Sc3Ti4WN8 (R-3m) by DFT-r2SCAN → DOS at E_F 0.39 per eV per atom